tetragonal V3Si2 in P4/mbm, No. 127 by optB86b-vdW (remark: doubtful: it includes the strain energy of another functional's geometry) => E_f -0.5 eV/atom
orthorhombic NaMnO2, T/K = 300 by r2SCAN+U => phonon frequency below which 50% of the heat is carried 136 1/cm, phonon frequency below which 90% of the heat is carried 354 1/cm
hexagonal ScIr3B4 in P6_3/m, No. 176 by r2SCAN + spin-orbit coupling (remark: The undoped crystal's own electrons and holes change the coefficient by 10 μV/K or more up to 10²¹ per cm³ at 300 K, up to 10²¹ at 600 K and up to 10²¹ at 900 K, and the second set's often at heavier doping and lower temperature too. Those values hang on the overlap, and on giving electrons and holes the same relaxation time. r2SCAN can close a real gap. HSE06 gives these bands no gap) => S (undoped, τ ∝ 1/DOS, 300 K) 30 uV/K, S (undoped, τ ∝ 1/DOS, 600 K) 35 uV/K, S (undoped, τ ∝ 1/DOS, 900 K) 24 uV/K
triclinic RuMo2Se4 in P-1, No. 2 by r2SCAN + spin-orbit coupling (remark: The undoped crystal's own electrons and holes change the coefficient by 10 μV/K or more up to 10¹⁸ per cm³ at 600 K and up to 10¹⁹ at 900 K, and the second set's often at heavier doping and lower temperature too. Those values, of which some even have their sign reversed, hang on the gap, and on giving electrons and holes the same relaxation time. r2SCAN usually makes a gap too narrow. HSE06 gives these bands a gap of 0.85 eV) => intrinsic S at room temperature -79 uV/K, intrinsic S at 600 K -40 uV/K, intrinsic S at 900 K -30 uV/K
monoclinic Pb2ZnO2Cl2 in C2/m, No. 12, biaxially strained by +1.5% in the (001) plane by r2SCAN+rVV10 => maximum first-shell bond length around chlorine 2.681 angstrom, (001) out-of-plane strain -1.560 %
orthorhombic Sr4MgSi2N6 in Fddd, No. 70 by r²SCAN => m_e* (DOS) 0.38 m₀, effective density of states in the conduction band at room temperature 6e+18 cm⁻³, energy distance from the lowest conduction band to the next 0.45 eV, effective hole mass 1.8 m₀, effective hole mass for density of states calculations 5.6 m₀, hole effective density of states (Nv) at room temperature 3.3e+20 cm⁻³
monoclinic Ca5C2Se in Cm, No. 8 by r²SCAN => E_f -0.6 eV/atom
ZnInGaTe2Se2 in P1 by r2SCAN + spin-orbit coupling => intrinsic conductivity per unit relaxation time (σ/τ) at T = 900 K 0.00089 ×10¹⁸ per Ω m s
monoclinic Zr7In3 in C2/m, No. 12 by r²SCAN => abs. cross section per particle volume (small sphere in water, 400–700 nm) 15 μm²/μm³, abs. cross section per particle volume (small sphere in water, 700–1350 nm) 4.8 μm²/μm³
monoclinic ordered Ge0.4375Si0.5625 in Pm, No. 6, T/K = 600 by r²SCAN => median phonon MFP for thermal transport 270 nm, v_median of heat-carrying phonons 3.3 km s⁻¹, median relaxation time τ of the heat carriers 67 ps
monoclinic RbSnI2Br in P2_1/m, No. 11 by r2SCAN+rVV10 => m_e* (DOS) 0.90 m₀, effective density of states in the conduction band at room temperature 2.2e+19 cm⁻³, energy distance from the lowest conduction band to the next 0.05 eV, effective hole mass 1.4 m₀, effective hole mass for density of states calculations 2.4 m₀, hole effective density of states (Nv) at room temperature 9.1e+19 cm⁻³
tetragonal Nb3MoC4 in I4/mmm, No. 139, in the Zr3MoC4 lattice by r²SCAN => mean nearest-neighbour (NN) spacing 2.301 angstrom, Nb-site bond length averaged over the 6 nearest neighbours 2.304 angstrom
Sc1.25Lu0.75O3 in Ia-3, random alloy by HSE => theoretical E_g (with SOC) 5.63 eV
B2 HfCo in Pm-3m by r²SCAN => mass per unit volume 12.39 g cm⁻³, decomposition energy (negative if stable) -169 meV per atom, cohesive energy (E_coh) 5.96 eV/atom, D(E_F) 0.38 per eV per atom
tetragonal PrMo2Si2C in P4/mmm, No. 123 by PBEsol with the coupling to phonons => Sommerfeld coefficient 11.35 mJ/(mol K²)
rhombohedral NaLuS2 in R-3m, No. 166 by LAK => theoretical E_g 3.0 eV